Computed values

With DFT (r2SCAN), we obtain for LaMnO3 (R-3c) a site-averaged Mn spin moment (incl. induced contributions) of 3.98 μB.

Calculations on RbFeF4 (P4/mbm) with r2SCAN+U yield a site-averaged Fe spin moment (incl. induced contributions) of 5 μB.